* Mg₄Sn₄O₁₁ (space group P1, no. 1): r²SCAN unit cell volume 217.4 Å³, number of atoms in the cell 19
* Hf3PtS8 (space group P-3m1): r2SCAN+D3(BJ) unit cell volume 255.5 Å³, number of formula units Z 1, volume per atom 21.29 Å³
* cubic ZnTe: MACE-MPA-0 (machine-learned potential) volume of the unit cell (8 atoms) 238.9 Å³, volume per atom 29.86 Å³
* KCaVO₄ (space group P2₁/c, no. 14): HSE06 unit cell volume 605.1 Å³, number of atoms in the cell 28
* NbTa₄ (space group I4/mmm, no. 139): r2SCAN+SOC unit cell volume 180.2 Å³, number of formula units Z 2, volume per atom 18.02 Å³
* BaMgOS (space group Cmcm, no. 63): MACE-MPA-0 (machine-learned potential) unit cell volume 335.6 Å³, number of atoms in the cell 16
* CaAg₆Pb₂ (space group P4/mmm, no. 123): r²SCAN cell volume V (Z = 1) 200.2 Å³, volume per atom 22.25 Å³
* In₄As₃P (space group P4̄3m, no. 215): GGA-PBE unit-cell volume 228.9 Å³, number of formula units Z 1